{"formula": "LiPd₂Ga", "sg": "P6₃/mmc", "xc": "r²SCAN", "Drude plasma frequency calculated with r2SCAN [eV]": 6.60, "r2SCAN resistivity of a square wire of width 8 nm at room temperature [μΩ-cm]": 15.8, "phonon contribution to the resistivity at 77 K (Ziman formula, r2SCAN meta-GGA) [μΩ-cm]": 1.62, "r2SCAN Drude scattering time τ at room temperature [fs]": 13.2, "phonon-limited (1/ρ)(dρ/dT) at room temperature from r2SCAN [% per K]": 0.354, "ρ_max/ρ_min over crystal directions in r2SCAN": 1.85}